First-principles data

formula  space group  method  total spin moment per formula unit [μB]
WVO5  Pmn21  DFT (PBEsol)  0.84